{"compound": "tetragonal AlHf4N4", "space_group": "I4/m, no. 87", "method": "DFT-LDA", "unit cell volume [Å³]": 211.5, "number of atoms in the cell": 18, "volume per atom [Å³]": 11.75}
{"compound": "trigonal GaAlN2", "space_group": "P3m1, no. 156", "method": "GGA-PBEsol", "unit cell volume (8 atoms) [Å³]": 87.32}
{"compound": "CsMgAuSe2", "space_group": "P2/c", "method": "GGA-PBEsol", "remark": "doubtful: it relaxed to a cell whose proportions differ from the given one's by over 8%", "unit cell volume [Å³]": 288.2, "number of formula units Z": 2}
{"compound": "trigonal Sn2PtS6", "space_group": "P-3m1, no. 164", "method": "PBE+D3(BJ)", "unit cell volume [Å³]": 187.1, "number of atoms in the cell": 9}
{"compound": "cubic Cs2KLuF6", "space_group": "Fm-3m, no. 225", "method": "GGA-PBE", "unit cell volume (Z = 4) [Å³]": 868.0, "volume per atom [Å³]": 21.70}
{"compound": "Chevrel-phase Mo3Se4", "method": "r²SCAN", "unit cell volume (hexagonal axes, 42 atoms) [Å³]": 931.6}
{"compound": "SrSbN", "space_group": "P21/m", "method": "r²SCAN", "unit cell volume [Å³]": 144.6, "number of formula units Z": 2}
{"compound": "antifluorite rubidium telluride", "method": "r²SCAN", "unit cell volume (12 atoms) [Å³]": 625.6, "volume per atom [Å³]": 52.13}
{"compound": "tetragonal Ti5CrSi2", "space_group": "P-4m2, no. 115", "method": "MACE-MPA-0 (machine-learned potential)", "unit cell volume (Z = 1) [Å³]": 115.6}
{"compound": "monoclinic CsRbCu4F12", "space_group": "C2, no. 5", "method": "r2SCAN+U+rVV10", "unit cell volume (36 atoms) [Å³]": 519.8}
{"compound": "hexagonal gallium telluride", "method": "r2SCAN+rVV10", "unit cell volume (8 atoms) [Å³]": 243.4, "volume per atom [Å³]": 30.43}
{"compound": "Ca2NbN3", "space_group": "C2/c", "method": "HSE", "unit cell volume (24 atoms) [Å³]": 367.7}